Li2O7W2 (P-1), self-localized hole | DFT (r2SCAN) | E_ST 0.91 eV | E_t − E_v 2.32 eV | lattice distortion energy 1.41 eV | barrier height for site-to-site hopping 0.40 eV
ordered BeGeAs0.5P1.5 (C2), self-trapped electron polaron | DFT (r2SCAN) (remark: no self-trapped carrier was found) | E_ST 0.00 eV
C2N2O2Sr (R3c), self-localized hole | DFT (r2SCAN) | E_ST 0.55 eV | E_t − E_v 1.32 eV | lattice distortion energy 0.77 eV | barrier height for site-to-site hopping 0.05 eV
O2Si (C222_1), self-localized hole | DFT (r2SCAN) | E_ST 0.66 eV | E_t − E_v 2.00 eV | lattice distortion energy 1.34 eV
As4Ga2SiZn (I-42m), self-localized hole | DFT (r2SCAN) (remark: no self-trapped carrier was found) | E_ST 0.00 eV
MoO3 (Pna2_1), self-localized hole | DFT (r2SCAN) | E_ST 0.33 eV | E_t − E_v 1.01 eV | lattice distortion energy 0.68 eV | barrier height for site-to-site hopping 0.08 eV
O9Ta2Te2 (P2_1/c), self-localized hole | DFT (r2SCAN) | E_ST 0.71 eV | E_t − E_v 1.81 eV | lattice distortion energy 1.10 eV | barrier height for site-to-site hopping 0.30 eV
C14H14BrNO5 (P2_1), self-trapped electron polaron | r2SCAN+rVV10 | E_ST 0.59 eV | energy level below the conduction band minimum 1.29 eV | lattice distortion energy 0.70 eV | barrier height for site-to-site hopping 0.26 eV